First-principles data

compound  space group  method  result
NaCdPS4  #82  vdW-DF3-opt2  cell volume V (14 atoms) 367.0 Å³
MnP-type PdGe  Pnma  revTPSS  cell volume V (Z = 4) 126.0 Å³
CuRh  #123  MS2  cell volume V (2 atoms) 25.37 Å³
4H-Ge  P63/mmc  GFN1-xTB (tight binding)  cell volume V (8 atoms) 195.0 Å³
BaAuGa2  #63  PBEsol  cell volume V (16 atoms) 382.4 Å³
CeTe  #225  SevenNet-0 (machine-learned potential)  cell volume V 259.1 Å³; number of formula units Z 4
Hf2Sn3Se10  #12  rVV10  cell volume V (Z = 2) 802.0 Å³; volume per atom 26.73 Å³
HoPt2  Fd-3m  optB88-vdW  cell volume V 450.5 Å³; number of atoms in the cell 24
ordered CdSe0.5Te0.5  #8  r2SCAN  cell volume V (24 atoms) 621.3 Å³
Ga6AlP7  R3m  revPBE+D3(BJ)  cell volume V (hexagonal axes, Z = 3) 835.4 Å³; volume per atom 19.89 Å³
K2BaGe4B14N14  #1  r2SCAN  cell volume V 541.8 Å³; number of atoms in the cell 35
TiCrMo  #74  HSEsol  cell volume V (12 atoms) 173.4 Å³; volume per atom 14.45 Å³
CdCrRh2  #123  r²SCAN-L  cell volume V (Z = 1) 58.72 Å³
LiTi2O4  #12  r2SCAN  cell volume V 297.1 Å³; number of atoms in the cell 28; volume per atom 10.61 Å³
La2CuRuO6  #14  r2SCAN  cell volume V (Z = 2) 248.4 Å³
Cu16ScIn7Al8Se16S16  P1  r²SCANh  cell volume V 1363 Å³; number of atoms in the cell 64
RbAlBiH  #156  HISS+SOC  cell volume V (4 atoms) 112.1 Å³
NH4I  #129  rev-vdW-DF2  cell volume V 162.6 Å³; number of atoms in the cell 12
CeZrSbO6  #149  SevenNet-l3i5 (machine-learned potential)  cell volume V 131.7 Å³; number of atoms in the cell 9; volume per atom 14.63 Å³
MgZnGe  #194  OFR2  cell volume V (Z = 2) 109.2 Å³
GaAl2As3  #20  GFN1-xTB (tight binding)  cell volume V (24 atoms) 538.3 Å³
CoNiSn  P63/mmc  r2SCAN  cell volume V (Z = 2) 82.50 Å³
Sc2WO6  #162  r2SCAN  cell volume V (9 atoms) 101.5 Å³
In4PSb3  #160  PET-OMAD-S (machine-learned potential)  cell volume V (hexagonal axes) 771.9 Å³; number of formula units Z 3
chalcostibite CuSbS2  Pnma  optB88-vdW  cell volume V (Z = 4) 342.2 Å³
CsRu2Sb2  #139  r²SCAN+rVV10  cell volume V 274.8 Å³; number of atoms in the cell 10
Nb2AlC MAX phase  P63/mmc  r2SCAN  cell volume V 116.4 Å³; number of atoms in the cell 8
GaBAl6N8  Cm  PBE  cell volume V (Z = 2) 325.1 Å³
Ni2ZrAl  #225  r2SCAN  cell volume V (Z = 4) 225.1 Å³
LaCl2I  #11  MACE-MPA-0 (machine-learned potential)  cell volume V 248.9 Å³; number of atoms in the cell 8; volume per atom 31.11 Å³
Na2LiAlF6  #2  r²SCAN+rVV10  cell volume V (20 atoms) 225.2 Å³
C6H4N6O8Pb3  #15  r²SCAN+rVV10  cell volume V (Z = 4) 1189 Å³